We ran r2SCAN+rVV10 on Na$_{3}$GaAs$_{2}$ (space group Ibam) and found that its bulk over shear modulus is 1.92, its longitudinal sound speed is 3.18 km/s, its transverse sound speed is 1.76 km/s, its mean sound speed is 1.96 km/s, its Debye temperature is 204 K and its minimum lattice thermal conductivity is 0.45 W/(m K).
We ran r2SCAN+rVV10 on ordered Ba$_{0.75}$Ca$_{0.25}$Se (space group Cmmm) and found that its bulk over shear modulus is 1.70, its longitudinal sound speed is 4.02 km/s, its transverse sound speed is 2.30 km/s, its mean sound speed is 2.56 km/s, its Debye temperature is 236 K and its minimum lattice thermal conductivity is 0.46 W/(m K).
We ran r2SCAN on TaPd5 (space group C2/m) (remark: metallic, and in good metals electrons carry most of the heat) and found that its bulk over shear modulus is 3.04, its longitudinal sound speed is 4.84 km/s, its transverse sound speed is 2.31 km/s, its mean sound speed is 2.60 km/s, its Debye temperature is 313 K and its minimum lattice thermal conductivity is 0.86 W/(m K).
We ran r2SCAN on BaPd$_{5}$Ga$_{2}$ (space group Immm) (remark: metallic, and in good metals electrons carry most of the heat) and found that its bulk over shear modulus is 2.52, its longitudinal sound speed is 4.10 km/s, its transverse sound speed is 2.09 km/s, its mean sound speed is 2.34 km/s, its Debye temperature is 264 K and its minimum lattice thermal conductivity is 0.66 W/(m K).
When PbBe$_{2}$(PO$_{4}$)$_{2}$ (space group P2$_{1}$/c) is calculated with r2SCAN, the bulk over shear modulus is 1.77, the longitudinal sound speed is 5.46 km/s, the transverse sound speed is 3.10 km/s, the mean sound speed is 3.45 km/s, the Debye temperature is 450 K and the minimum lattice thermal conductivity is 1.2 W/(m K).
When Pt2Si (space group P-62m) is calculated with r2SCAN (remark: metallic, and in good metals electrons carry most of the heat), the bulk over shear modulus is 7.15, the longitudinal sound speed is 4.03 km/s, the transverse sound speed is 1.39 km/s, the mean sound speed is 1.58 km/s, the Debye temperature is 192 K and the minimum lattice thermal conductivity is 0.63 W/(m K).
When SrIn$_{5}$Al (space group P4/mmm) is calculated with r2SCAN (remark: metallic, and in good metals electrons carry most of the heat), the bulk over shear modulus is 2.29, the longitudinal sound speed is 3.30 km/s, the transverse sound speed is 1.73 km/s, the mean sound speed is 1.94 km/s, the Debye temperature is 193 K and the minimum lattice thermal conductivity is 0.42 W/(m K).
When CrMn$_{2}$Rh$_{9}$ (space group P4/mmm) is calculated with r2SCAN (remark: metallic, and in good metals electrons carry most of the heat), the bulk over shear modulus is 1.77, the longitudinal sound speed is 5.98 km/s, the transverse sound speed is 3.39 km/s, the mean sound speed is 3.77 km/s, the Debye temperature is 470 K and the minimum lattice thermal conductivity is 1.2 W/(m K).
When Cu$_{3}$AuS$_{2}$ (space group P1) is calculated with r2SCAN, the bulk over shear modulus is 3.21, the longitudinal sound speed is 3.50 km/s, the transverse sound speed is 1.64 km/s, the mean sound speed is 1.85 km/s, the Debye temperature is 212 K and the minimum lattice thermal conductivity is 0.56 W/(m K).
When Lu (P63/mmc) is measured, the longitudinal speed of sound is 2.765 km/s (293 K), the transverse speed of sound is 1.574 km/s (293 K) and the Debye temperature is 166 K (approximate value). We ran r2SCAN on Lu (space group R$\bar{3}$m) (remark: metallic, and in good metals electrons carry most of the heat) and found that its bulk over shear modulus is 1.37, its longitudinal sound speed is 3.03 km/s, its transverse sound speed is 1.84 km/s, its mean sound speed is 2.04 km/s, its Debye temperature is 197 K and its minimum lattice thermal conductivity is 0.40 W/(m K).
When VCrGeC (space group P$\bar{3}$m1) is calculated with r2SCAN (remark: metallic, and in good metals electrons carry most of the heat), the bulk over shear modulus is 1.69, the longitudinal sound speed is 6.85 km/s, the transverse sound speed is 3.94 km/s, the mean sound speed is 4.38 km/s, the Debye temperature is 571 K and the minimum lattice thermal conductivity is 1.6 W/(m K).
When Cs2LiInCl6 (space group R-3m) is calculated with r2SCAN+rVV10, the bulk over shear modulus is 1.75, the longitudinal sound speed is 3.36 km/s, the transverse sound speed is 1.92 km/s, the mean sound speed is 2.13 km/s, the Debye temperature is 211 K and the minimum lattice thermal conductivity is 0.44 W/(m K).